With r2SCAN+rVV10, we obtain for MnMo6Te6 (space group C2/m) a net magnetic moment of 0.4 μB/atom.
Calculations on Ba2AmIrO6 (space group Fm-3m) with DFT-r2SCAN yield a net magnetic moment of 0.4 μB/atom.
With r2SCAN+rVV10, we obtain for KTe$_4$ (space group P2$_1$/c) a net magnetic moment of 0.0 μB/atom.
Calculations on TaTiSb (space group I4/mmm) with DFT (LDA) yield a net magnetic moment of 0.0 μB/atom.
Calculations on YbNiBi2 (space group P4/nmm) with DFT-PBEsol yield a net magnetic moment of 0.0 μB/atom.
Calculations on HfVFeC (space group I4mm) with DFT-r2SCAN yield a net magnetic moment of 0.2 μB/atom.
With DFT-r2SCAN, we obtain for AgNi$_3$Hf$_8$ (space group P4/mmm) a net magnetic moment of 0.0 μB/atom.
Calculations on MnSr$_2$O$_2$Cl$_2$ (space group I4/mmm) (uniaxial strain ε = -1.6% along [001]) with PBEsol+SOC yield a net magnetic moment of 0.7 μB/atom.
Calculations on Co$_2$LaCaGe$_4$ (space group Amm2) with DFT-r2SCAN yield a net magnetic moment of 0.0 μB/atom.
With r2SCAN+U, we obtain for Zn$_{15}$Ni$_{13}$Co$_2$O$_{32}$H$_2$ (space group Cm) a net magnetic moment of 0.0 μB/atom.
With LAK, we obtain for CrCu3 (space group Pm-3m) (remark: not the ground state) a net magnetic moment of 1.1 μB/atom.
With r2SCAN+rVV10, we obtain for C10H14Cl2MnN2O2 (space group P-1) a net magnetic moment of 0.0 μB/atom.
With DFT-PBEsol, we obtain for FeLa$_2$BaO$_6$ (space group R$\bar{3}$) (in the BaSc$_2$FeO$_6$ lattice) a net magnetic moment of 0.2 μB/atom.
With DFT-r2SCAN, we obtain for Hf3AuN2 (space group No. 63) a net magnetic moment of 0.0 μB/atom.
Calculations on EuO$_2$H$_2$Br (space group P2$_1$/m) with r2SCAN+rVV10 yield a net magnetic moment of 1.0 μB/atom.
With DFT-PBEsol, we obtain for Zn$_2$Au$_4$Ce (100) (space group I4/mmm) (3.5 Å thin film) a net magnetic moment of 0.2 μB/atom.
With DFT-PBEsol, we obtain for HfTi$_2$CrN$_4$ (space group Cmmm) (uniaxial strain ε = -0.5% along [010]) a net magnetic moment of 0.1 μB/atom.
Calculations on Mn$_2$La$_3$C$_6$ (space group P6$_3$/m) with DFT-r2SCAN yield a net magnetic moment of 0.0 μB/atom.
With r2SCAN+U, we obtain for K2Ti4O9 (space group C2/m) a net magnetic moment of 0.0 μB/atom.
Calculations on Ag$_2$EuSi$_2$ (space group I4/mmm) ((110)-plane biaxial strain: +1.6%) with MS-PBEl yield a net magnetic moment of 1.4 μB/atom.
With DFT-r2SCAN, we obtain for Al$_2$Rh$_3$Nb (space group P4/mmm) a net magnetic moment of 0.0 μB/atom.
Calculations on sulfur (S) (space group P3$_2$21) with optB86b-vdW yield a net magnetic moment of 0.0 μB/atom.
Calculations on CsCl-type CoSi (space group Pm-3m) (-2.25% biaxial strain in the (001) plane) with DFT-PBEsol yield a net magnetic moment of 0.2 μB/atom.
With DFT-r2SCAN, we obtain for Co21Sn2B6 (space group Fm-3m) a net magnetic moment of 0.9 μB/atom. Experiment gives it a saturation moment per atom of 0.514 μB (tau (Cr23C6 type), per Co atom, extrapolated to 0 K and infinite field).